Compound & Symmetry & Functional & Remark & Result \\
\hline
orthorhombic BaLaCuSe3 & Cmcm & r2SCAN with spin–orbit coupling & - & undoped Seebeck coefficient (900 K) -470 μV/K \\
orthorhombic Rb7Au5O2 & Immm & r2SCAN with spin–orbit coupling & The undoped crystal's own electrons and holes change the coefficient by 10 μV/K or more up to 10¹⁸ per cm³ at 600 K and up to 10²⁰ at 900 K, and the second set's often at heavier doping and lower temperature too. Those values, of which some even have their sign reversed, hang on the gap, and on giving electrons and holes the same relaxation time. r2SCAN usually makes a gap too narrow & undoped Seebeck coefficient (a, 600 K) -456 μV/K; undoped Seebeck coefficient (a, 900 K) -380 μV/K; undoped Seebeck coefficient (b, 600 K) -605 μV/K; undoped Seebeck coefficient (b, 900 K) -450 μV/K; undoped Seebeck coefficient (c, 600 K) -648 μV/K; undoped Seebeck coefficient (c, 900 K) -468 μV/K \\